{"compound": "Cs3TaS2Se2", "space_group": "No. 42", "method": "r²SCAN+D3(BJ)", "remark": "doubtful", "hole conductivity effective mass (directional harmonic mean) [m₀]": 2.109}
{"compound": "CsRb2AsF6", "space_group": "No. 146", "method": "GGA-PBEsol", "hole conductivity effective mass (directional harmonic mean) [m₀]": 2.522, "arithmetic mean of the Voigt and Reuss shear moduli [GPa]": 8.59, "Hill-averaged Young's modulus [GPa]": 23.11, "single-crystal elastic constant C11 [GPa]": 40.66, "single-crystal elastic constant C12 [GPa]": 25.56}